| Crystal | Symmetry | Method | Absorption cross section per unit volume of a small sphere in water from 400 to 700 nm [μm²/μm³] | Absorption cross section per unit volume of a small sphere in water from 700 to 1350 nm [μm²/μm³] |
|---|---|---|---|---|
| Ag8In2Mg | C2/m, #12 | r2SCAN | 16 | 2.1 |